{"formula": "C11H13CuN5O4", "sg": "P-1", "xc": "r²SCAN+rVV10", "elastic stiffness C24 [GPa]": -6.1, "elastic stiffness C25 [GPa]": -3.0, "elastic stiffness C26 [GPa]": 2.0, "elastic stiffness C34 [GPa]": -2.8, "elastic stiffness C35 [GPa]": 3.4, "elastic stiffness C36 [GPa]": -2.9}
{"formula": "Rb2PdBr3F", "sg": "Amm2", "xc": "r²SCAN+rVV10 shifted to the HSE06 gap", "theoretical absorption onset energy minus bandgap [eV]": 0.70, "direct optical absorption onset E_onset at 10 μm⁻¹ [eV]": 3.96, "α at 589 nm (direct transitions only) [per μm]": 0.00, "η_max of an ideal 0.5 μm thick solar cell (direct transitions only) [%]": 2.7}
{"formula": "ordered Hf0.5Zr0.5O2", "sg": "Cmmm", "case": "Ti_Zr", "xc": "HSE06", "remark": "further charges may be stable", "zero-phonon line energy E_ZPL for capture of a hole by the defect with charge -1 [eV]": 3.44, "lattice reorganization energy λ (h⁺ capture, initial q = -1) [eV]": 1.21, "average phonon energy for hole capture in charge state -1 [meV]": 75, "lower bound on the electron–phonon coupling strength (Huang–Rhys S) for hole capture at defect charge -1": 16.0, "classical barrier ΔEb for non-radiative hole capture in the -1 charge state [eV]": 1.03, "emission peak energy for radiative hole capture in charge state -1 [eV]": 2.23}
{"formula": "SrPt2Zn", "sg": "R-3m", "xc": "r2SCAN", "plasma frequency [eV]": 3.46, "rms band velocity at the Fermi level [×10⁵ m/s]": 5.15, "product of resistivity and mean free path [×10⁻¹⁶ Ω m²]": 21.9, "minimum plasma frequency [eV]": 3.16, "Drude plasma energy (maximum over directions) [eV]": 4.00, "resistivity–mean free path product along the best axis [×10⁻¹⁶ Ω m²]": 17.0}
{"formula": "orthorhombic In2Mo3O12", "case": "neutral V_O, 8d (0.24, 0.33, 0.49), O-rich chemical potentials", "xc": "r2SCAN", "defect formation enthalpy ΔHf [eV]": 4.5}
{"formula": "La5Au2Sb", "sg": "I4/mcm", "xc": "r2SCAN", "DOS at EF with SOC [per eV per atom]": 0.93}
{"formula": "EuHfP2", "sg": "R-3m", "xc": "r2SCAN", "modulus of the Eu atomic spin moment with SO coupling [Bohr magnetons]": 6.59}
{"formula": "Ti2ICl3", "sg": "Pmn21", "xc": "r²SCAN+U+rVV10", "in-plane electron effective mass [mₑ]": 4.6, "conduction-band density-of-states effective mass [mₑ]": 5.4, "effective conduction band density of states (300 K) [cm^-3]": 3.2e+20, "energy of the next same-spin conduction band above the lowest conduction band [eV]": 0.03, "effective mass of holes [mₑ]": 10, "in-plane hole effective mass [mₑ]": 6.7}
{"formula": "CaAs2O6", "sg": "P-31m", "case": "Mo on As's site", "xc": "r²SCAN with HSE06 band edges", "donor level (1+/0) above Ev [eV]": 3.07, "donor level (1+/0) below Ec [eV]": 2.64, "acceptor level (0/1−) above Ev [eV]": 4.67, "acceptor level (0/1−) below Ec [eV]": 1.04}
{"formula": "Si0.94Al0.06O0.21N1.18 glass", "xc": "r²SCAN with HSE06's shift", "remark": "a learned potential made the glass", "theoretical Tauc gap energy ET [eV]": 4.468, "refractive index at 633 nm": 1.948}
{"formula": "tetrataenite (FeNi)", "case": "(101) surface", "xc": "r2SCAN", "specific surface energy [J/m2]": 2.3}
{"formula": "Ti2WO6", "sg": "P2/m", "xc": "r²SCAN+U", "mean atomic volume [Å³/atom]": 11}
{"formula": "Sc4MgAgGa2", "sg": "R-3m", "xc": "r2SCAN", "formation energy per atom [eV per atom]": -0.4}
{"formula": "Li2SrAg2Sb2", "sg": "R-3m", "xc": "r2SCAN", "Bader partial charge averaged over Li sites [e]": 0.87, "Bader partial charge averaged over Sr sites [e]": 1.44, "Bader partial charge averaged over Ag sites [e]": -0.39, "Bader partial charge averaged over Sb sites [e]": -1.20}
{"formula": "Y4Ga2O9", "sg": "P2_1/c", "case": "V_Y, site 4e, (x, y, z) = (0.41, 0.63, 0.06), μ limit with the lowest defect E_form", "xc": "r²SCAN with HSE06 band edges", "remark": "further charges may be stable", "midgap formation energy [eV]": 2.48}
{"formula": "RbCO2N4", "sg": "C2/c", "xc": "r2SCAN", "theoretical dE_g^dir/d ln V [eV]": 0.41, "bulk modulus [GPa]": 18.4}
{"formula": "HfSn2SSe5", "sg": "P3m1", "xc": "PET-OMat-S+D3(BJ) (machine-learned potential)", "bulk modulus B0 [GPa]": 34}
{"formula": "LaAg2Zn", "sg": "R-3m", "case": "neutral Ag_Zn, 32-atom simulation cell", "xc": "vdW-DF3-opt1", "electronic density of states near the Fermi level (within about 0.4 eV) [states/eV per atom]": 0.666}
{"formula": "Fe3Ni2", "sg": "I4/mmm", "case": "(103) surface", "xc": "r2SCAN", "specific surface energy [J/m2]": 2.5}
{"formula": "Mo3Se4S2", "sg": "P3m1", "xc": "r²SCAN+SOC", "remark": "The undoped crystal's own electrons and holes change the coefficient by 10 μV/K or more up to 10¹⁸ per cm³ at 600 K and up to 10¹⁹ at 900 K, and the second set's often at heavier doping and lower temperature too. Those values, of which some even have their sign reversed, hang on the gap, and on giving electrons and holes the same relaxation time. r2SCAN usually makes a gap too narrow. HSE06 gives these bands a gap of 0.83 eV", "intrinsic thermopower at 300 K with a scattering rate proportional to the density of states [μV/K]": -338, "intrinsic thermopower at 600 K with a scattering rate proportional to the density of states [μV/K]": -304, "intrinsic thermopower at 900 K with a scattering rate proportional to the density of states [μV/K]": -252}
{"formula": "Al2CS", "sg": "I-42d", "xc": "derived from diffusion Monte Carlo on cohesion (with LDA's fixed nodes) and from the RPA on formation and cohesion (on r²SCAN's orbitals)", "amount by which the random phase approximation underestimates the cohesive energy [eV per atom]": 0.27}
{"formula": "γ-P3N5", "sg": "Imm2", "case": "under 8 GPa", "xc": "r2SCAN", "d_max from N to its first coordination shell [Å]": 1.729, "relative volume change [%]": -5.433}
{"formula": "CaRhN", "sg": "P4_2/mmc", "case": "Mn_Rh, 1 in every 8 substituted", "xc": "TM", "remark": "doubtful: it includes the strain energy of another functional's geometry", "ΔE_sub [eV]": -0.3}
{"formula": "Ba4Y3F17", "sg": "P1", "xc": "r2SCAN", "energy above the convex hull [meV/atom]": 0.0, "cohesive energy Ec [eV per atom]": 5.85, "mass density [g cm⁻³]": 5.27}